Ca3Rh4Sn2 (C2/m) by DFT-r2SCAN -> mean Bader basin volume (Ca) 14.5 Å³, mean Bader basin volume (Rh) 25.8 Å³, mean Bader basin volume (Sn) 25.3 Å³
enargite Cu₃AsS₄, (010) surface, CuAsS₂ termination above Cu₂S₂ by DFT-r2SCAN -> surface energy 0.34 J/m²